Simulation summary

Crystal; Symmetry; Method; Result
CaI₂/Bi₂Te₂S vdW heterojunction; -; r2SCAN+rVV10 with HSE06 band edges; CBM of CaI₂ relative to Bi₂Te₂S 2.46 eV
La8As3Te4Se; R-3m; r2SCAN+rVV10; "wavelength of the dip in R(λ) 750 nm; reflectance R(λ_dip) 9 %"
Cu₄HfSe₄; I4̄2m; DFT (r2SCAN); cell volume per atom 20.7 Å³/atom
Se₂Br₂ (diselenium dibromide); Aea2; r2SCAN+rVV10; "crystallographic density D_x 4.12 g/cm³; energy relative to competing phases 31 meV per atom; cohesive energy (E_coh) 2.16 eV atom⁻¹"